Computed values

Cr4SnSe8 (space group F-43m), at 300 K by r2SCAN meta-GGA -> median MFP of heat-carrying phonons 100 nm, κ-weighted median phonon speed 2.0 km s⁻¹, median lifetime of heat-carrying phonons 37 ps
Cu₂HgSnTe₂S₂ (space group Fmm2, no. 42) by r2SCAN + SOC (remark: The undoped crystal's own electrons and holes change the coefficient by 10 μV/K or more up to 10²⁰ per cm³ at 300 K, up to 10²⁰ at 600 K and up to 10²¹ at 900 K, and the second set's often at heavier doping and lower temperature too. Those values, of which some even have their sign reversed, hang on the overlap, and on giving electrons and holes the same relaxation time. r2SCAN can close a real gap. HSE06 gives these bands a gap of 0.23 eV) -> intrinsic Seebeck coefficient at room temperature 6 μV K⁻¹, intrinsic Seebeck coefficient at 600 K -4 μV K⁻¹, intrinsic Seebeck coefficient at 900 K -12 μV K⁻¹
Sr₂CoHfO₆ (space group Fm3̄m, no. 225) by r2SCAN+U -> main component V_zz of the EFG tensor at Sr 0.43 ×10²¹ V/m², η_Q(Sr) 0.00, Sr quadrupolar coupling magnitude 3.15 MHz, highest ν_NQR(Sr) 0.524 MHz, main component V_zz of the EFG tensor at Co 14.2 ×10²¹ V/m², η_Q(Co) 0.00
Hf₄Se₃S₅ (space group P3m1, no. 156) by r2SCAN+D3(BJ) -> theoretical lowest direct bandgap 1.236 eV
NaCdNpBr₆ (space group P3̄1c, no. 163) by r2SCAN+U -> closest Cd–Br contact distance 2.79 Å, closest Np–Br contact distance 2.92 Å, closest Na–Br contact distance 3.02 Å
La₂Co₂PbGe₃Si₂ (space group Ima2, no. 46) by MACE-MPA-0 (machine-learned potential) -> formation energy from the elements -0.49 eV atom⁻¹
wurtzite gallium monoarsenide, Ga-site vacancy (V_{Ga}), optimal growth conditions for forming the defect by r2SCAN with HSE06 band edges (remark: further charges may be stable) -> defect formation energy at the valence band maximum (q = +1) 2.65 eV, defect formation energy at the valence band maximum (q = 0) 3.27 eV, defect formation energy at the valence band maximum (q = -1) 3.28 eV, defect formation energy at the valence band maximum (q = -2) 3.54 eV, defect formation energy at the valence band maximum (q = -3) 4.17 eV
BST 50/50 (space group P4mm, no. 99), (001)-plane biaxial strain: -0.8% by DFT (PBEsol) -> strain energy per atom 1.744 meV atom⁻¹, average in-plane stress (tensile positive) -2.692 GPa
a-La₄₀O₆₀, Ir dopant on a La site (Ir_{La}), site average by HSE06 hybrid DFT (remark: this method failed its lab check; a learned potential made the glass) -> ε(-/2-) − E_v 3.27 eV, E_c − ε(-/2-) 1.54 eV, ε(2+/0) − E_v 1.96 eV, E_c − ε(2+/0) 2.85 eV
K2Te2 (space group P-62m) by r2SCAN+rVV10 -> energy above the ground-state hull 22 meV atom⁻¹, cohesive energy E_c 2.71 eV atom⁻¹, density 3.31 g cm⁻³, formation energy per atom including spin-orbit coupling -0.987 eV atom⁻¹
Na₂ScO₆Br (space group R3̄, no. 148) by SOGGA -> formation energy from the elements -1.29 eV atom⁻¹
film of C49 ZrSi₂(010) on cubic SiGe(110) by r2SCAN+rVV10 -> shortest film–substrate distance 2.53 Å